formula  space group  functional  result
As2Te2S  R3m, #160  PBE+D4  cell volume V (hexagonal axes, 15 atoms) 362.7 Å³
zinc(II) sulfide  P3m1, #156  Stillinger-Weber (force field)  cell volume V (Z = 16) 631.9 Å³; volume per atom 19.75 Å³